First-principles data

| compound | symmetry | system | functional | remark | result |
|---|---|---|---|---|---|
| Pd3In | No. 221 | neutral V_Pd center, Pd-rich conditions | r²SCAN | - | formation energy 1.15 eV |
| amorphous Si79Mg15Al6 oxide | - | - | r²SCAN | a learned potential made the glass | static dielectric constant 4.869 |
| C20H16Br2 | No. 2 | +0.8% biaxial strain parallel to (001) | r2SCAN+rVV10 | doubtful | electron effective mass 1.56 electron masses |
| ZnCr2O(PO4)2 | No. 62 | - | r2SCAN+U | - | electron mass (along b) 6.6 m_e; electron mass (along a) 15 m_e; electron mass (along c) 37 m_e |
| TlCaLaCl6 | No. 163 | - | r2SCAN+rVV10 | - | volume 32.6 Å³ per atom |
| HfNi6Ga | No. 123 | - | GGA-PBEsol | - | volume 11.7 Å³ per atom |
| LaYPtAu | No. 38 | - | r²SCAN | - | reflectance (450 nm) 39 %; reflectance (550 nm) 39 %; reflectance (633 nm) 50 %; reflectance (650 nm) 52 % |
| Mg2Mn2Ta2O9 | No. 165 | - | r²SCAN | - | formation energy -2.80 eV per atom |
| In2O3 | - | Be migration by the interstitial mechanism, bixbyite, charge +2 | r²SCAN | this method missed its lab check | migration barrier (in all three dimensions) 1.65 eV |
| Yb2C3 | No. 220 | - | r²SCAN | - | wavelength (dip in reflectance) 740 nm; reflectance (dip in reflectance) 48 % |
| YSc2Pd3 | No. 123 | (110) facet, thickness t = 9.4 Å | HSEsol | - | work function 3.38 eV |
| CuGaAl2 | No. 123 | - | r²SCAN | - | plasma frequency 9.84 eV; rms Fermi velocity 13.9 ×10⁵ m/s; resistivity times mean free path 7.40 ×10⁻¹⁶ Ω m²; lowest plasma frequency 8.82 eV; highest plasma frequency 10.32 eV; resistivity times mean free path along best axis 6.84 ×10⁻¹⁶ Ω m² |